{"formula": "RbOs2O6 β-pyrochlore", "xc": "BLYP", "spin moment per Os atom [μ_B]": 0.00}